| crystal | space group | functional | result |
|---|---|---|---|
| trigonal AuInSn2 | P-3m1 | WC | cell volume V 104.3 Å³; number of atoms in the cell 4; volume per atom 26.07 Å³ |
| Tl3CuMn2Cl9 | C2/m | r2SCAN+U | cell volume V (Z = 2) 738.6 Å³ |
| infinite-layer CuO2Sr | P4/mmm | PET-OMAD-S (machine-learned potential) | cell volume V (Z = 1) 51.73 Å³ |
| monoclinic Ag5Al4Zn3 | Cm | SevenNet-l3i5 (machine-learned potential) | cell volume V 398.1 Å³; number of atoms in the cell 24 |
| monoclinic AgBa2Ga2O6 | C2/m | DFT-PBEsol | cell volume V (22 atoms) 385.2 Å³ |
| rhombohedral AlNi2Pu | R-3m | DFT-r2SCAN | cell volume V (hexagonal axes, Z = 3) 188.9 Å³; volume per atom 15.74 Å³ |
| monoclinic AsMg3P7Sr2 | Cm | PET-OMAD-S (machine-learned potential) | cell volume V 542.4 Å³; number of formula units Z 2 |
| ZrNTe | R-3m | DFT-r2SCAN | cell volume V (hexagonal axes, 18 atoms) 384.1 Å³; volume per atom 21.34 Å³ |
| tetragonal Ag2GaInSe4 | I-4 | SevenNet-0 (machine-learned potential) | cell volume V 438.5 Å³; number of atoms in the cell 16 |
| orthorhombic AlGaNP | Pmn2_1 | PBEsol+D4 | cell volume V 118.9 Å³; number of formula units Z 2 |
| tetragonal Ir5Pt3 | P4/mmm | DFT-r2SCAN | cell volume V 117.0 Å³; number of atoms in the cell 8 |
| rhombohedral Ba2Bi2Br2CaSr | R3m | DFT-r2SCAN | cell volume V (hexagonal axes, 24 atoms) 989.1 Å³ |